{"formula": "Fe5Ir7", "sg": "Cmmm", "xc": "DFT (PBEsol)", "mean spin polarisation of a current that phonons alone scatter [%]": -7, "largest spin polarisation along any direction of a current that phonons alone scatter [%]": 15, "size of the mean spin polarisation of a current that phonons alone scatter [%]": 7, "phonon-limited resistivity at 300 K along the best direction [μΩ cm]": 24.64}